First-principles data

Within r2SCAN, MgPd9In2 (P4/mmm) is found to have a Re ε_r at 633 nm wavelength of -7.6 and an imaginary part of the dielectric function at 633 nm of 26.
Within r2SCAN, Ba2GaAl4Ge3 (P-4m2, #115) is found to have a Re ε_r at 633 nm wavelength of 6.3 and an imaginary part of the dielectric function at 633 nm of 22.
Bi6SbO12 (R-3, #148) was studied in r2SCAN, where its Re ε_r at 633 nm wavelength equals 5.2 and its imaginary part of the dielectric function at 633 nm equals 0.61.
Within r2SCAN, ZrCuIn2 (P4/mmm, #123) is found to have a Re ε_r at 633 nm wavelength of 12 and an imaginary part of the dielectric function at 633 nm of 16.
Within r2SCAN, TiAg2 (P6/mmm, #191) is found to have a Re ε_r at 633 nm wavelength of -12 and an imaginary part of the dielectric function at 633 nm of 19.
Within r2SCAN, Mg5Pd6Pt (Immm, #71) is found to have a Re ε_r at 633 nm wavelength of -9.0 and an imaginary part of the dielectric function at 633 nm of 17.
Within r2SCAN, TiTaPd4 (P4/mmm, #123) is found to have a Re ε_r at 633 nm wavelength of 18 and an imaginary part of the dielectric function at 633 nm of 17.
Within r2SCAN, PuPdPt2 (P4/mmm, #123) is found to have a Re ε_r at 633 nm wavelength of 25 and an imaginary part of the dielectric function at 633 nm of 23.